We ran HSE06 on Sn incorporated on the Ga sublattice adjacent to Zn incorporated on the Ga sublattice (Sn$_\text{Ga}$–Zn$_\text{Ga}$) in alpha-gallium mononitride and found that its net spin moment at charge 0 is 0 μ_B. We ran HSE06 on B on Si's site next to interstitial Si in diamond cubic Si (Fd-3m) and found that its net spin moment at charge +1 is 0 μ_B and its net spin moment at charge -1 is 0 μ_B. We ran HSE06 on Mg incorporated on the Zr sublattice adjacent to Nb incorporated on the Zr sublattice (Mg$_\text{Zr}$–Nb$_\text{Zr}$) in monoclinic zirconium(IV) oxide and found that its net spin moment at charge -1 is 0 μ_B, its net spin moment at charge -2 is 1 μ_B and its net spin moment at charge -3 is 2 μ_B. When Al incorporated on the Zr sublattice adjacent to Ga incorporated on the Hf sublattice (Al$_\text{Zr}$–Ga$_\text{Hf}$) in hafnium zirconate (No. 7) (alloy in an ordered configuration) is calculated with HSE06 (remark: the host may rearrange around Al_Zr–Ga_Hf(+1)), the net spin moment at charge +1 is 1 μ_B.